Calculated properties

## MoV₂TaS₆ (R3), at a pressure of 5 GPa
DFT (r2SCAN) results
lowest optical phonon at the zone centre (negative if imaginary): 66.39 cm⁻¹

## Sn₂MnSe₃ (Pnma)
r2SCAN+rVV10 results
mean electron effective mass: 0.32 electron masses

## Cr3S4 (Fd-3m)
DFT (r2SCAN) results
formation energy: -0.99 eV per atom
expt.: Cr3S4 (brezinaite, C2/m): formation enthalpy -599.2 kJ/mol (298.15 K)

## Nb₆PbS₁₆ (Amm2)
DFT (r2SCAN) results
density of states within about 0.4 eV of the Fermi level: 0.293 states/eV per atom

## ordered In₀.₅Al₀.₅N (Pmc2₁), small electron polaron
DFT (r2SCAN) results
remark: no self-trapped carrier was found
trapping energy: 0.00 eV

## Mg6IrZn (I4/mmm)
DFT (r2SCAN) results
colour CIELAB (L*): 87
colour CIELAB (a*): 1
colour CIELAB (b*): 1
colour CIELAB (C*): 1

## Sc3Cu2Ag (P4/mmm)
DFT (r2SCAN) results
width of hyperbolic range: 0.00 eV
mean interband ε2 from 800 to 2500 nm: 22

## Ag₃Au₇ (C2/m), cadmium at the silver position (Cd(Ag)) (next to 2 Ag and 10 Au), with 16.7% cadmium
r2SCAN+SOC results
remark: doubtful: the k-mesh, or the interpolation on it, may be too coarse
density of states within about 0.4 eV of the Fermi level: 0.257 states/eV per atom

## TiMn₂S₄ (C2/m)
DFT (r2SCAN) results
electron mass (along b): 0.35 m_e
electron mass (at 19° from c): 1.5 m_e
electron mass (at 19° from the normal to the bc plane): 3.1 m_e

## MoSrF₅ (C2/c)
r2SCAN+U results
volume: 15.5 Å³ per atom

## ordered BaIn₀.₅Ga₀.₅ (Amm2)
DFT (r2SCAN) results
remark: elastically unstable
elastic constant (C11): 55.9 GPa
elastic constant (C12): 9.6 GPa
elastic constant (C13): 7.1 GPa
elastic constant (C22): 45.7 GPa
elastic constant (C23): 19.0 GPa
elastic constant (C33): 14.5 GPa

## Y₆CO₃N₂ (C2/m)
DFT (r2SCAN) results
elastic constant (C44): 112 GPa
elastic constant (C55): 111 GPa
elastic constant (C66): 113 GPa
elastic constant (C15): -6.5 GPa
elastic constant (C25): 6.1 GPa
elastic constant (C35): 0.0 GPa

## HfO₆S (Pnma)
DFT (r2SCAN) results
field gradient Vzz (Hf): 5.53 ×10²¹ V/m²
field gradient's asymmetry (Hf): 0.51
quadrupole coupling size (Hf): 451 MHz
highest NQR line (Hf): 94.0 MHz
field gradient Vzz (S): 0.44 ×10²¹ V/m²
field gradient's asymmetry (S): 0.80

## AlCo₄ (I4/m)
DFT (r2SCAN) results
states at the Fermi level: 0.63 per eV per atom

## YScO3 (Ibca), Sc on Y's site, site 8e at 0 0.25 0.04, in the growth that favours it most
r2SCAN with HSE06 band edges results
remark: further charges may be stable
formation energy with Fermi level at valence band top (charge 0): 0.03 eV

## RhEr₂Si₃ (P6₃/mmc)
DFT (r2SCAN) results
absorption of a small sphere in water (400 to 700 nm): 14 μm²/μm³
absorption of a small sphere in water (700 to 1350 nm): 5.3 μm²/μm³